Simulation summary

Calculations on AuZr<sub>3</sub>N<sub>2</sub> (space group P4/nmm) with r²SCAN yield a conventional cell volume (12 atoms) of 175.8 Å³ and a volume per atom of 14.65 Å³.
With GGA-PBEsol, we obtain for VSi<sub>2</sub>C<sub>3</sub> (space group Cmc2<sub>1</sub>) a unit-cell volume (Z = 4) of 257.3 Å³ and a volume per atom of 10.72 Å³.